Simulation summary

crystal  symmetry  theory  formation energy per atom [eV per atom]
orthorhombic K3Ti2Cl9  Cmc21, No. 36  r2SCAN+U+rVV10  -2.07